DFT results

Calculations on D019 Fe3Ga with r2SCAN yield a mean net atomic charge of Fe from Bader analysis of 0.03 e and a mean net atomic charge of Ga from Bader analysis of -0.10 e.

With r2SCAN+rVV10, we obtain for spinel Y2MgTe4 a mean net atomic charge of Y from Bader analysis of 1.88 e, a mean net atomic charge of Mg from Bader analysis of 1.61 e and a mean net atomic charge of Te from Bader analysis of -1.34 e.

With r2SCAN+rVV10, we obtain for Y5Zn2Te2 in Cmce, no. 64 a mean net atomic charge of Y from Bader analysis of 1.50 e, a mean net atomic charge of Zn from Bader analysis of -2.12 e and a mean net atomic charge of Te from Bader analysis of -1.63 e.

With r2SCAN, we obtain for CoGe in C2/m, no. 12 a mean net atomic charge of Co from Bader analysis of -0.12 e and a mean net atomic charge of Ge from Bader analysis of 0.12 e.

Calculations on SrLa2H8 in Immm, no. 71 with r2SCAN yield a mean net atomic charge of Sr from Bader analysis of 1.50 e, a mean net atomic charge of La from Bader analysis of 1.85 e and a mean net atomic charge of H from Bader analysis of -0.65 e.

With r2SCAN, we obtain for ordered YGa1.5Al0.5 in Cm, no. 8 a mean net atomic charge of Y from Bader analysis of 1.51 e, a mean net atomic charge of Ga from Bader analysis of -1.13 e and a mean net atomic charge of Al from Bader analysis of 0.38 e.

With r2SCAN, we obtain for Y2MgFeC in P4/mmm a mean net atomic charge of Y from Bader analysis of 1.42 e, a mean net atomic charge of Mg from Bader analysis of -0.50 e, a mean net atomic charge of Fe from Bader analysis of -0.46 e and a mean net atomic charge of C from Bader analysis of -1.88 e.

With r2SCAN, we obtain for CaCu5In in R-3m, no. 166 a mean net atomic charge of Ca from Bader analysis of 1.38 e, a mean net atomic charge of Cu from Bader analysis of -0.29 e and a mean net atomic charge of In from Bader analysis of 0.06 e.

With r2SCAN+U, we obtain for Sr7CaMn2Fe6O24 in Amm2, no. 38 a mean net atomic charge of Sr from Bader analysis of 1.63 e, a mean net atomic charge of Ca from Bader analysis of 1.64 e, a mean net atomic charge of Mn from Bader analysis of 1.98 e, a mean net atomic charge of Fe from Bader analysis of 1.97 e and a mean net atomic charge of O from Bader analysis of -1.20 e.

Calculations on TlScSe2 in P63/mmc, no. 194 with r2SCAN+rVV10 yield a mean net atomic charge of Tl from Bader analysis of 0.57 e, a mean net atomic charge of Sc from Bader analysis of 1.80 e and a mean net atomic charge of Se from Bader analysis of -1.19 e.

With r2SCAN+rVV10, we obtain for RbGaSn2F8 in P-1, no. 2 a mean net atomic charge of Rb from Bader analysis of 0.91 e, a mean net atomic charge of Ga from Bader analysis of 2.19 e, a mean net atomic charge of Sn from Bader analysis of 1.61 e and a mean net atomic charge of F from Bader analysis of -0.79 e.

With r2SCAN, we obtain for TaCoRhCu in Pmmm, no. 47 a mean net atomic charge of Ta from Bader analysis of 1.38 e, a mean net atomic charge of Co from Bader analysis of -0.37 e, a mean net atomic charge of Rh from Bader analysis of -0.86 e and a mean net atomic charge of Cu from Bader analysis of -0.15 e.

Calculations on BaDyFe4O7 in P21, no. 4 with r2SCAN+U yield a mean net atomic charge of Ba from Bader analysis of 1.58 e, a mean net atomic charge of Dy from Bader analysis of 2.21 e, a mean net atomic charge of Fe from Bader analysis of 1.45 e and a mean net atomic charge of O from Bader analysis of -1.37 e.

Calculations on CeHf3N4 in R-3m, no. 166 with r2SCAN yield a mean net atomic charge of Ce from Bader analysis of 1.31 e, a mean net atomic charge of Hf from Bader analysis of 2.14 e and a mean net atomic charge of N from Bader analysis of -1.93 e.

With r2SCAN, we obtain for Ca3Ag4Al7 in C2/m a mean net atomic charge of Ca from Bader analysis of 1.37 e, a mean net atomic charge of Ag from Bader analysis of -1.76 e and a mean net atomic charge of Al from Bader analysis of 0.42 e.

With r2SCAN, we obtain for Ti10GeBi6 in P-31m, no. 162 a mean net atomic charge of Ti from Bader analysis of 1.03 e, a mean net atomic charge of Ge from Bader analysis of -1.57 e and a mean net atomic charge of Bi from Bader analysis of -1.45 e.

With r2SCAN+U, we obtain for NiSeO2 in P1, no. 1 a mean net atomic charge of Ni from Bader analysis of 1.17 e, a mean net atomic charge of Se from Bader analysis of 1.09 e and a mean net atomic charge of O from Bader analysis of -1.13 e.

With r2SCAN, we obtain for CeAgSn in P63mc, no. 186 a mean net atomic charge of Ce from Bader analysis of 1.45 e, a mean net atomic charge of Ag from Bader analysis of -0.68 e and a mean net atomic charge of Sn from Bader analysis of -0.77 e.

With r2SCAN, we obtain for ScZrPd2 in P4/mmm, no. 123 a mean net atomic charge of Sc from Bader analysis of 1.59 e, a mean net atomic charge of Zr from Bader analysis of 1.46 e and a mean net atomic charge of Pd from Bader analysis of -1.52 e.

With r2SCAN, we obtain for Ag3Bi in P63/mmc a mean net atomic charge of Ag from Bader analysis of -0.03 e and a mean net atomic charge of Bi from Bader analysis of 0.09 e.

With r2SCAN, we obtain for La2Mg2Rh4B in I4/mmm, no. 139 a mean net atomic charge of La from Bader analysis of 1.37 e, a mean net atomic charge of Mg from Bader analysis of 1.51 e, a mean net atomic charge of Rh from Bader analysis of -1.33 e and a mean net atomic charge of B from Bader analysis of -0.44 e.

Calculations on UBi2 in P4/nmm with r2SCAN+rVV10 yield a mean net atomic charge of U from Bader analysis of 1.42 e and a mean net atomic charge of Bi from Bader analysis of -0.71 e.

Calculations on Y2NiIr2 in C2/c, no. 15 with r2SCAN yield a mean net atomic charge of Y from Bader analysis of 1.68 e, a mean net atomic charge of Ni from Bader analysis of -0.38 e and a mean net atomic charge of Ir from Bader analysis of -1.49 e.

With r2SCAN, we obtain for La2Pd2GeAs in P-6m2, no. 187 a mean net atomic charge of La from Bader analysis of 1.64 e, a mean net atomic charge of Pd from Bader analysis of -0.79 e, a mean net atomic charge of Ge from Bader analysis of -0.76 e and a mean net atomic charge of As from Bader analysis of -0.96 e.

Calculations on Li2La3In4 in C2/m, no. 12 with r2SCAN yield a mean net atomic charge of Li from Bader analysis of 0.84 e, a mean net atomic charge of La from Bader analysis of 1.17 e and a mean net atomic charge of In from Bader analysis of -1.30 e.

Calculations on FeIn2PuO8 in Cmmm, no. 65 with r2SCAN+U yield a mean net atomic charge of Fe from Bader analysis of 1.96 e, a mean net atomic charge of In from Bader analysis of 2.02 e, a mean net atomic charge of Pu from Bader analysis of 2.79 e and a mean net atomic charge of O from Bader analysis of -1.10 e.

Calculations on Y3Mg4Ag in P4/mmm, no. 123 with r2SCAN yield a mean net atomic charge of Y from Bader analysis of 0.95 e, a mean net atomic charge of Mg from Bader analysis of -0.20 e and a mean net atomic charge of Ag from Bader analysis of -2.05 e.

With r2SCAN, we obtain for CaLa3Al8 in R3m, no. 160 a mean net atomic charge of Ca from Bader analysis of 1.26 e, a mean net atomic charge of La from Bader analysis of 1.08 e and a mean net atomic charge of Al from Bader analysis of -0.56 e.

Calculations on ScTi2NiCu2Al3 in Amm2, no. 38 with r2SCAN yield a mean net atomic charge of Sc from Bader analysis of 1.54 e, a mean net atomic charge of Ti from Bader analysis of 1.33 e, a mean net atomic charge of Ni from Bader analysis of -3.24 e, a mean net atomic charge of Cu from Bader analysis of -2.29 e and a mean net atomic charge of Al from Bader analysis of 1.20 e.

Calculations on C17H26N2O9 in P1 with r2SCAN+rVV10 yield a mean net atomic charge of C from Bader analysis of 0.63 e, a mean net atomic charge of H from Bader analysis of 0.10 e, a mean net atomic charge of O from Bader analysis of -1.20 e and a mean net atomic charge of N from Bader analysis of -1.22 e.

With r2SCAN, we obtain for TiPd14Ag in P4/mmm, no. 123 a mean net atomic charge of Ti from Bader analysis of 1.62 e, a mean net atomic charge of Pd from Bader analysis of -0.13 e and a mean net atomic charge of Ag from Bader analysis of 0.16 e.

Calculations on PbY2I2 in P-3m1, no. 164 with r2SCAN+rVV10 yield a mean net atomic charge of Pb from Bader analysis of -2.03 e, a mean net atomic charge of Y from Bader analysis of 1.76 e and a mean net atomic charge of I from Bader analysis of -0.74 e.